First-principles data

BaCaO2 (space group Pnma, #62), substitutional Sc impurity at the Ba site (Sc_Ba), site fraction 1/8 by BLYP (remark: doubtful: it includes the strain energy of another functional's geometry) -> substitution energy 1.11 eV
SrMgRh2Ge2 (space group P4mm) by r²SCAN -> plasma frequency 3.63 eV, rms Fermi velocity 5.26 ×10⁵ m/s, resistivity times mean free path 20.9 ×10⁻¹⁶ Ω m², lowest plasma frequency 3.39 eV, highest plasma frequency 4.05 eV, resistivity times mean free path along best axis 18.4 ×10⁻¹⁶ Ω m²
Sr6ScAl(BO3)6 (space group R-3) by r²SCAN -> energy above hull 0.0 meV/atom, cohesive energy 6.48 eV/atom, density 4.19 g/cm³
AgCrZrSe4 (space group Imma, #74) by r²SCAN -> mean Bader basin volume (Ag) 23.0 Å³, mean Bader basin volume (Cr) 11.2 Å³, mean Bader basin volume (Zr) 13.6 Å³, mean Bader basin volume (Se) 29.6 Å³
In3VO6 (space group R-3) by r2SCAN+U -> electron mass (in the ab plane) 0.28 m_e, electron mass (along c) 0.30 m_e
Pb4As2O (space group I4mm) by GAM (remark: without LO-TO splitting) -> highest zone-center phonon 291 cm⁻¹
La3Rh2 (space group P-3m1, #164) by r²SCAN -> volume 29.2 Å³ per atom
Y2Rh5GaB2 (space group P4/mbm, #127) by r²SCAN -> field gradient Vzz (Y) 9.05 ×10²¹ V/m², field gradient's asymmetry (Y) 0.65, field gradient Vzz (Ga) 6.11 ×10²¹ V/m², field gradient's asymmetry (Ga) 0.00, quadrupole coupling size (Ga) 25.2 MHz, highest NQR line (Ga) 12.6 MHz